Computed values

## BaPaO3 in Pm-3m
r²SCAN results
shear modulus μ: 55.6 GPa
E: 145 GPa
Poisson ratio (ν): 0.31
ρ_calc: 7.64 g cm⁻³
K: 125 GPa
universal anisotropic index: 0.52

## MoSb4O12 in I4/mmm
r2SCAN+U and HSE06 results
electronic contribution to the dielectric constant: 4.20
ionic dielectric constant ε_ion: 7.82
n: 2.05
optical birefringence: 0.131
R (below Eg): 0.118
electronic polarizability αe: 26.3 Å³ per formula unit

## SnRh5LaP2 in P4/mmm
r²SCAN results
elastic constant C11: 212 GPa
elastic constant C12: 140 GPa
elastic constant C13: 119 GPa
elastic constant C33: 217 GPa
elastic constant C44: -0.5 GPa
elastic constant C66: 89.7 GPa

## LiTl2CuSe4 in I-4, at 300 K
r2SCAN+rVV10 results
single-grain lattice thermal conductivity κl (a axis, 100 nm grain): 1.5 W/m·K
lattice thermal conductivity κL of an individual 100 nm crystallite along the b axis: 1.5 W/m·K
lattice thermal conductivity along the c axis within a single 100 nm grain: 1.2 W/m·K

## Ni4Pd2Co in R3m, (11-20) surface plane, 3.9 Å slab
PBEsol+DMFT results
largest long-lived d-shell local moment in the paramagnetic state: 1.767 Bohr magnetons
instantaneous d-shell moment (maximum over sites): 1.947 Bohr magnetons

## K3SrScTi3O10 in Pm
r²SCAN results
ρ_calc: 3.30 g cm⁻³
energy above the convex hull of competing phases: 80 meV/atom
atomization energy per atom: 5.85 eV/atom

## Ta2NbP3 in R32, (10-10) surface, 8.2 Å film
r2SCAN+SOC results
E_vac − EF: 4.2 eV

## Rb2BiWO8P in Ibca
r²SCAN results
rubidium electric field gradient (Vzz): -5.43 ×10²¹ V/m²
ηQ(Rb): 0.50
size of the Rb NMR quadrupolar coupling CQ: 17.5 MHz
Rb NQR frequency ν_NQR (highest line): 9.12 MHz
bismuth electric field gradient (Vzz): -5.46 ×10²¹ V/m²
ηQ(Bi): 0.91

## Zn2GeTe4 in I-4
SevenNet-l3i5 (machine-learned potential) results
Hill-averaged shear modulus GH: 17.31 GPa
VRH Young's modulus: 44.28 GPa
single-crystal elastic constant C11: 49.05 GPa
single-crystal elastic constant C12: 28.10 GPa
single-crystal elastic constant C13: 25.52 GPa
single-crystal elastic constant C33: 45.11 GPa

## ScLiSi2O6 pyroxene in C2/c, (110) surface plane, top layer O, then Sc
r²SCAN results
offset of occupied surface levels above the VB edge: 0.75 eV
mean tensile surface stress (τ11 + τ22)/2: 1.5 N/m

## HfZnCu2S4 in I-42m
r²SCAN results
ordinary refractive index: 2.707
refractive index for light polarized along the c axis: 2.791

## InLaBa2Te5 in Cmc2_1, (010) surface plane, top layer LaTe, then Te
r2SCAN+rVV10 results
surface energy: 0.5 J/m2

## RuNi2Zr2GdSb3 in P3m1
HSE06 results
calculated smallest valence-to-conduction band separation at the same k-point: 0.84 eV

## AlCa2Ge3 in Pnma
r²SCAN results
number of electrons in occupied 3p states per Al atom: 2.1
centroid of the occupied Al 3p PDOS (EF = 0): -4.19 eV
number of electrons in occupied 4s states per Ge atom: 1.5
centroid of the occupied Ge 4s PDOS (EF = 0): -8.36 eV
number of electrons in occupied 4p states per Ge atom: 3.4
centroid of the occupied Ge 4p PDOS (EF = 0): -2.45 eV

## Mg11Mn2O13 in Immm
PBEsol+DMFT at 600 K results
magnetic-ion contribution to the states at the poorer edge of that gap: 0.00 %

## Ir3Si5 in P21/c, Sb on Si's site, site 4e at 0.45 0.22 0.31, in the growth that favours it most
r2SCAN with HSE06 band edges results
remark: further charges may be stable
formation energy at the VBM for charge state +1: 0.49 eV